DFT results

r2SCAN gives Sr4MgZn3Ge4 in Pmm2 a unit cell volume (12 atoms) of 302.1 Å³ and a volume per atom of 25.18 Å³.
SevenNet-0 (machine-learned potential) predicts that Pb2HfZrO6 in I4mm has a unit cell volume of 297.6 Å³, a number of formula units Z of 2 and a volume per atom of 14.88 Å³.
PBEsol gives Al2PAs in R3m a unit cell volume (hexagonal axes) of 260.5 Å³, a number of atoms in the cell of 12 and a volume per atom of 21.71 Å³.
vdW-DF3-opt2 predicts that wurtzite CdS has a unit cell volume (Z = 2) of 101.0 Å³ and a volume per atom of 25.26 Å³.
r²SCAN+D4 predicts that orthorhombic WO₂Cl₂ in Pmc2₁, #26 has a unit cell volume of 237.3 Å³, a number of formula units Z of 2 and a volume per atom of 23.73 Å³.
PBE predicts that orthorhombic Au₂In₂SnSb in Pmm2, #25 has a unit cell volume (Z = 2) of 311.8 Å³ and a volume per atom of 25.98 Å³.
PBEsol predicts that TaWNi12Ga2 in I4/mmm has a unit cell volume of 363.0 Å³ and a number of atoms in the cell of 32.
SevenNet-l3i5 (machine-learned potential) predicts that monoclinic La₂FeMoCu₂Al₁₀ in C2, #5 has a unit cell volume of 583.1 Å³ and a number of atoms in the cell of 32.
r2SCAN predicts that Mn4Al9 in Fmm2 has a unit cell volume of 1523 Å³ and a number of formula units Z of 8.
PBEsol predicts that Co6Pd3PtNi6 in Fmm2 has a unit cell volume (Z = 4) of 742.1 Å³ and a volume per atom of 11.60 Å³.
r2SCAN gives monoclinic Sc₆As₂SeS₃ in C2, #5 a unit cell volume of 458.2 Å³, a number of formula units Z of 2 and a volume per atom of 19.09 Å³.
r²SCAN+rVV10 predicts that KPd3Bi2Te2 in P-3m1 has a unit cell volume (Z = 1) of 206.3 Å³.
r2SCAN predicts that monoclinic Fe₅Ni₇ in C2/m, #12 has a unit cell volume (24 atoms) of 266.4 Å³.
r2SCAN predicts that Zr3TaN4 in Pm-3m has a unit cell volume of 93.28 Å³ and a number of formula units Z of 1.
PBEsol gives MnNi3Te4 in P-43m (remark: not the ground state; doubtful: the run may have ended in a false, metastable or unconverged electronic or spin state) a unit cell volume (8 atoms) of 169.5 Å³.
MS-B86bl predicts that rhombohedral PdAl in R3̄m, #166 has a unit cell volume (hexagonal axes, Z = 3) of 85.57 Å³.